Computed values

We ran evGW0 from PBE on NaTl2ScF6 (Fm-3m, no. 225) and found that its minimum direct band gap (evGW0) is 7.58 eV. When KHTe (R3m) is calculated with r²SCAN+rVV10, the volume is 30.0 Å^3/atom. When Cs2Sb3 (Fmmm) is calculated with HSEsol, the calculated E_g^dir is 0.67 eV, the density ρ is 4.42 g/cm^3 and the energy relative to the most stable decomposition products is 29 meV atom⁻¹. When RaAg2GeSe4 (I222, no. 23) is calculated with r²SCAN+rVV10, the electron DOS mass is 0.50 m0, the lightest principal electron mass is 0.38 m0, the electron effective mass in the heaviest direction is 0.48 m0, the interband spacing to the next-higher band at the electron band edge is 1.98 eV, the hole DOS mass is 0.40 m0 and the smallest principal effective mass of holes is 0.33 m0. We ran VASP (PBEsol with hybrid band edges) on Ge with 45% Si, doped with 10^16.6 cm⁻³ Al, grown at 600 °C with 10^−1 bar of hydrogen, annealed at 300 °C (remark: an upper limit) and found that its log10 of the number of compensating elementary charges per cm³ is 12. When CoFeF6 (P4/mmm) is calculated with r²SCAN linear response, mean field, the Néel temperature in the mean-field approximation (linear response) is 782 K. When PuPt4Ge12 (Im-3) is calculated with r2SCAN meta-GGA, the density ρ is 9.78 g/cm^3, the energy relative to the most stable decomposition products is 22 meV atom⁻¹, the energy of cohesion is 4.62 eV per atom and the DOS(E_F) is 0.56 per eV per atom. We ran DFT (PBE) on GeSiO4 (Cmmm, no. 65) (ε_biax = -1% in the (100) plane) and found that its volume is 8.7 Å^3/atom.